Computed values

r2SCAN meta-GGA run on Y₃Ga₉Al₂ (space group Immm) finished: Vzz at the Al nucleus = -1.22 ×10²¹ V/m², EFG asymmetry (Al) = 0.52, abs(CQ) for Al = 4.34 MHz, maximum aluminum nuclear quadrupole resonance (NQR) frequency = 1.24 MHz
r2SCAN meta-GGA run on YRh₂Si (space group Cmcm) finished: second-order elastic constant C44 = 49.2 GPa, second-order elastic constant C55 = 92.3 GPa, second-order elastic constant C66 = 41.5 GPa
r2SCAN meta-GGA run on MgRhPtSn (space group I-4m2), 119Sn Mössbauer spectrum finished: Sn Mössbauer isomer shift with respect to CaSnO₃ or SnO₂ = 1.29 mm/s, ΔEQ(Sn) = 0.22 mm/s, Vzz at the Sn nucleus = -2.64 ×10²¹ V/m², EFG asymmetry (Sn) = 0.00
PBEsol+DMFT run on MnFe₅Ni₄ (space group Pmmm) finished: long-time d-shell moment in the paramagnet (maximum over sites) = 2.032 μB, largest instantaneous d-electron local moment = 2.470 μB
r2SCAN meta-GGA run on La₃PtGa₃ (space group C2/m) finished: bulk elastic modulus = 60 GPa
HSE06 hybrid DFT run on barium iron tantalate (Ba₂FeTaO₆) (space group P4/mmm), P4/mmm ordered phase, 33% dissimilar pairs finished: net magnetization = 0.50 μB/atom
DFT (PBEsol) run on Y3Co (space group Cmcm), at 6 GPa finished: density of states within about 0.2 eV of the Fermi energy = 1.204 states/eV per atom
r2SCAN meta-GGA run on BaGaGe (space group P6₃/mmc), (10-14)-oriented surface, terminated by GaGe over GaGe and 4 Ba finished: work function Φ = 3.11 eV